Calculations on AgCuGe2Te4 (#42) with r2SCAN+rVV10 yield an average partial charge on silver by Bader partitioning of 0.15 e, an average partial charge on copper by Bader partitioning of 0.22 e, an average partial charge on germanium by Bader partitioning of 0.38 e and an average partial charge on tellurium by Bader partitioning of -0.28 e. With r2SCAN+U+rVV10, we obtain for TlSrMnBr5 (#15) an average partial charge on thallium by Bader partitioning of 0.74 e, an average partial charge on strontium by Bader partitioning of 1.59 e, an average partial charge on manganese by Bader partitioning of 1.32 e and an average partial charge on bromine by Bader partitioning of -0.73 e. Calculations on TmOsB2 (#62) with DFT-r2SCAN yield an average partial charge on thulium by Bader partitioning of 1.63 e, an average partial charge on osmium by Bader partitioning of -0.56 e and an average partial charge on boron by Bader partitioning of -0.54 e. With r2SCAN+rVV10, we obtain for Ba5SbP2 (I4/mcm) an average partial charge on barium by Bader partitioning of 1.17 e, an average partial charge on antimony by Bader partitioning of -1.96 e and an average partial charge on phosphorus by Bader partitioning of -1.87 e. With DFT-r2SCAN, we obtain for In6Sn (#148) an average partial charge on indium by Bader partitioning of 0.02 e and an average partial charge on tin by Bader partitioning of -0.10 e. With r2SCAN+rVV10, we obtain for SrCuBi2 (#139) an average partial charge on strontium by Bader partitioning of 1.36 e, an average partial charge on copper by Bader partitioning of -0.15 e and an average partial charge on bismuth by Bader partitioning of -0.60 e. Calculations on bismuth dioxide (#136) with DFT-r2SCAN yield an average partial charge on bismuth by Bader partitioning of 2.26 e and an average partial charge on oxygen by Bader partitioning of -1.13 e. Calculations on Y2InAl (#38) with DFT-r2SCAN yield an average partial charge on yttrium by Bader partitioning of 1.54 e, an average partial charge on indium by Bader partitioning of -2.00 e and an average partial charge on aluminum by Bader partitioning of -1.09 e. With DFT-r2SCAN, we obtain for RhPt2Zn6 (#12) an average partial charge on rhodium by Bader partitioning of -0.43 e, an average partial charge on platinum by Bader partitioning of -1.00 e and an average partial charge on zinc by Bader partitioning of 0.40 e. With DFT-r2SCAN, we obtain for Zr3Cu2Au (#99) an average partial charge on zirconium by Bader partitioning of 1.07 e, an average partial charge on copper by Bader partitioning of -0.88 e and an average partial charge on gold by Bader partitioning of -1.18 e. Calculations on MnTi2Te6 (#164) with r2SCAN+rVV10 yield an average partial charge on manganese by Bader partitioning of 0.85 e, an average partial charge on titanium by Bader partitioning of 1.48 e and an average partial charge on tellurium by Bader partitioning of -0.64 e. With DFT-r2SCAN, we obtain for Hf5ZnIn4 (#123) an average partial charge on hafnium by Bader partitioning of 0.83 e, an average partial charge on zinc by Bader partitioning of -1.02 e and an average partial charge on indium by Bader partitioning of -0.79 e.